First-principles data

- Sc2Ni6B (Fm-3m), +2.4% uniaxial strain along [110]: PET-OMat-S (machine-learned potential) volume 12.1 Å³ per atom
- Pt2AuZn8 (Immm, no. 71): DFT-r2SCAN resistivity times mean free path along worst axis 17.4 ×10⁻¹⁶ Ω m²
- K2Li2ZrSe4 (C2/m, no. 12): DFT-r2SCAN field gradient Vzz (K) -0.97 ×10²¹ V/m², field gradient's asymmetry (K) 0.10, quadrupole coupling size (K) 1.41 MHz, highest NQR line (K) 0.706 MHz, field gradient Vzz (Li) 0.029 ×10²¹ V/m², field gradient's asymmetry (Li) 0.98
- D022 Mn3Ge: DFT-r2SCAN magnetisation 0.27 T, spin polarisation at Fermi level -57 % [experiment: saturation magnetisation = 0.09 T (D0_22, 298 K)]
- HfTaC2 (R-3m, no. 166): DFT-r2SCAN work of adhesion to sapphire(0001) by r2SCAN 0.79 J/m², energy of the interface with sapphire(0001) by r2SCAN 2.85 J/m², wetting ratio with sapphire(0001) by r2SCAN 0.22
- SiH2 (P21/m, no. 11): r2SCAN+rVV10 hole mass (at 2° from [101]) 0.67 m_e, hole mass (along b) 1.1 m_e, hole mass (at 19° from [10−1]) 23 m_e
- VPt2Al4 (R-3m): DFT-r2SCAN unscreened plasma energy of free electrons 4.71 eV, least unscreened plasma energy over polarisations 3.80 eV, lowest plasmon 18.98 eV, sunlight absorbed by an opaque piece 49 %, daylight through a 10 nm film 38 %, width of hyperbolic range 0.00 eV
- P63/mmc AuSn(0001) on P-3m1 BaMg2P2(0001), fit 2: r2SCAN+rVV10 (remark: this method failed a lab check: work of separation) work of separation 2.14 J/m²
- beta-anhydrous magnesium chloride, at a temperature of 600 K: r2SCAN+rVV10 median speed (heat carriers along the worst direction) 1.8 km/s, median lifetime (heat carriers along the worst direction) 7.9 ps
- KCaI2Br (P1): GW (G0W0 from r2SCAN) computed band gap 6.49 eV
- gallium(III) iodide (GaI3) (P21/c, no. 14): r2SCAN+rVV10 hole mass (along b) 1.8 m_e, hole mass (at 4° from c) 1.8 m_e, hole mass (at 4° from the normal to the bc plane) 3.5 m_e
- Sc2Mg3Cu2 (Cmmm, no. 65): DFT-r2SCAN electrons per atom (filled shells, Sc 3d) 2.0, band centre from the Fermi level (filled shells, Sc 3d) -1.74 eV, electrons per atom (filled shells, Cu 3d) 9.7, band centre from the Fermi level (filled shells, Cu 3d) -3.58 eV